## Sc2ZrGa (No. 123)
HSEsol results
unit cell volume: 83.31 Å³
number of formula units Z: 1
volume per atom: 20.83 Å³

## LaCuAl3 (No. 107)
PBE results
unit cell volume: 198.0 Å³
number of formula units Z: 2
volume per atom: 19.80 Å³

## simmonsite Na2LiAlF6
r2SCAN results
unit cell volume: 206.8 Å³
number of atoms in the cell: 20
volume per atom: 10.34 Å³

## Y2PtSi (No. 38)
PET-OMAD-S (machine-learned potential) results
unit cell volume: 173.7 Å³
number of atoms in the cell: 8
volume per atom: 21.71 Å³

## MnAuSb (No. 216)
SevenNet-l3i5 (machine-learned potential) results
unit cell volume: 269.7 Å³
number of atoms in the cell: 12

## CaLaPd6Au4 (Immm)
HSE06 results
unit cell volume: 464.8 Å³
number of formula units Z: 2

## Sr4Ca2Pt3Li3 (P1)
r2SCAN results
unit cell volume: 373.6 Å³
number of formula units Z: 1

## BaLa2Pt3Sn3 (R32)
PET-MAD-S 1.6 (machine-learned potential) results
unit cell volume (hexagonal axes): 721.5 Å³
number of atoms in the cell: 27
volume per atom: 26.72 Å³

## ThW2SiC (No. 63)
r2SCAN results
unit cell volume (20 atoms): 337.6 Å³

## Hf2ZrTaN4 (No. 65)
PET-OMat-S (machine-learned potential) results
unit cell volume: 184.2 Å³
number of formula units Z: 2

## Cd4S3Te (Cm)
PET-OMat-S (machine-learned potential) results
unit cell volume: 456.4 Å³
number of atoms in the cell: 16

## TaVW4C3 (Cm)
r2SCAN results
unit cell volume (Z = 2): 223.0 Å³

## BaSr3Zr2S4Te4 (No. 38)
PET-OMat-S+D3(BJ) (machine-learned potential) results
unit cell volume: 822.1 Å³
number of formula units Z: 2
volume per atom: 29.36 Å³

## ZrTi2 (No. 12)
r2SCAN results
unit cell volume (12 atoms): 232.4 Å³

## Na2LiP7 (No. 2)
r2SCAN results
unit cell volume: 486.0 Å³
number of atoms in the cell: 20

## YAlB2N4 (No. 6)
PET-OMat-S (machine-learned potential) results
unit cell volume: 84.79 Å³
number of formula units Z: 1

## Mg2InTaN4 (No. 121)
r2SCAN results
unit cell volume: 219.5 Å³
number of formula units Z: 2

## Na2La4Ta2S11O (No. 1)
MACE-MPA-0+D3(BJ) (machine-learned potential) results
unit cell volume: 436.7 Å³
number of formula units Z: 1

## tritin tetroxide (No. 14)
r2SCAN+U+rVV10 results
unit cell volume: 226.0 Å³
number of atoms in the cell: 14
volume per atom: 16.14 Å³

## Cs4AsI (No. 166)
PBEsol results
remark: doubtful: it relaxed to a cell whose proportions differ from the given one's by over 8%
unit cell volume (hexagonal axes, 18 atoms): 1003 Å³
volume per atom: 55.74 Å³

## SrCaAuP (F-43m)
LDA results
unit cell volume: 363.8 Å³
number of atoms in the cell: 16

## lead metaantimonate (No. 51)
PBEsol results
unit cell volume: 246.7 Å³
number of atoms in the cell: 18

## shandite-type Rh3Pb2S2
MACE-MPA-0 (machine-learned potential) results
unit cell volume (hexagonal axes): 407.7 Å³
number of formula units Z: 3
volume per atom: 19.41 Å³

## Al3In (Pm-3m)
rSCAN results
unit cell volume: 73.96 Å³
number of formula units Z: 1